Computed values

Rb2AgSbCl6 (Fm-3m) by r2SCAN meta-GGA => mean electron mass 0.37 m_e
YPdGa (Pnma) by r2SCAN meta-GGA => volume 20 Å³/atom
PtCu3 (Pm-3m) by RPBE => density of states within about 0.2 eV of the Fermi level 0.394 states/eV per atom, mean Fermi velocity 5.796 10⁵ m/s
NbBeSi (P-62m) by r2SCAN meta-GGA => energy of formation -0.4 eV/atom
SrAcVTcO6 (C2/m) by r2SCAN meta-GGA => density 7.46 g/cm³, cohesive energy 6.19 eV/atom
Co3Si2O5(OH)4 (P31m), double counting: following, kelvin: 600 by PBEsol+DMFT at 600 K, paramagnetic => gap of the paramagnet by DMFT 3.8 eV, paramagnet's largest lasting local moment along one axis by DMFT 2.9 μB, largest instantaneous local moment along one axis by DMFT 2.90 μB
VPd2 (Immm), at the lattice parameters of TaPd2 by optB88-vdW => density of states within about 0.2 eV of the Fermi level 1.030 states/eV per atom, mean Fermi velocity 3.214 10⁵ m/s
Rb2SiF6 (P-3m1) by DFT (PBEsol) => energy of formation -3.2 eV/atom; vs lab value: Rb2SiF6 (Fm-3m): formation enthalpy = -678.4 kcal/mol (298 K)
Hg3SO4 (C2) by r²SCAN+rVV10 => net moment 0.0 μB/atom
ThMoB4 (Cmmm) by HSE06 hybrid DFT => calculated band gap 0.0 eV
Rb3Mo2Cl9 (R3m) by r2SCAN meta-GGA => calculated least direct gap 2.38 eV
zinc blende ZnSe, under biaxial strain of -1.6% in the (001) plane by DFT (PBEsol) => density 5.445 g/cm³, mean distance to the nearest neighbour 2.428 Å, shortest distance from Zn to its first shell of neighbours 2.428 Å, longest distance from Zn to its first shell of neighbours 2.428 Å, strain normal to the (001) plane 1.914 %; vs lab value: unstrained ZnSe (cubic, F-43m): density = 5.262 g/cm³ (single crystal, 298 K)
Y4InN5 (Immm), (010) surface, 9.7 Å film by DFT (PBEsol) => mean distance to the nearest neighbour 2.332 Å, distance between the film's outermost nuclei 7.267 Å, shortest distance between two atoms 2.303 Å
YSe (Fm-3m), on the lattice of YS by DFT (PBEsol) (remark: doubtful) => electron-phonon coupling constant λ 0.544
NaBaH3 (Pm-3m) by r2SCAN meta-GGA => energy of formation -0.5 eV/atom
CaGaAlS4 (I-4) by r2SCAN meta-GGA => static permittivity 10